{"formula": "Y6GaBi2", "sg": "P-62m", "case": "neutral Y vacancy (11-fold site), 27-atom cell", "xc": "DFT-PBEsol", "near-Fermi-level density of states (DOS, window half-width ≈ 0.4 eV) [states/eV per atom]": 1.329}
{"formula": "eta-AuSn4", "sg": "Ccce", "xc": "DFT-PBEsol", "bulk modulus [GPa]": 63}